Simulation summary

vanadium gallium nitride (V3GaN) (Pm-3m) | DFT-r2SCAN | imaginary dielectric function ε_2 (interband only) at 0.5 eV 73 | imaginary dielectric function ε_2 (interband only) at 0.75 eV 42 | imaginary dielectric function ε_2 (interband only) at 1 eV 37 | imaginary dielectric function ε_2 (interband only) at 1.25 eV 22 | imaginary dielectric function ε_2 (interband only) at 1.5 eV 17 | imaginary dielectric function ε_2 (interband only) at 2 eV 21